Calculated properties

## yttrium gold oxide Y3AuO6 (space group P-1), negative charge carriers (e⁻)
r²SCAN + SOC results
absolute Seebeck coefficient S(T = 600 K) at doping level N = 1e+18 cm⁻³: -713 uV/K
absolute Seebeck coefficient S(T = 600 K) at doping level N = 1e+19 cm⁻³: -515 uV/K
absolute Seebeck coefficient S(T = 600 K) at doping level N = 1e+20 cm⁻³: -318 uV/K
absolute Seebeck coefficient S(T = 600 K) at doping level N = 1e+21 cm⁻³: -129 uV/K